According to PBEsol, InPd2Cu (No. 225) has a density of states within about 0.2 eV of the Fermi level of 0.408 states/eV per atom and a mean Fermi velocity of 7.970 10⁵ m/s.
At the vdW-DF2 level, Ti2GeC MAX phase (No. 194) shows a density of states within about 0.2 eV of the Fermi level of 0.485 states/eV per atom.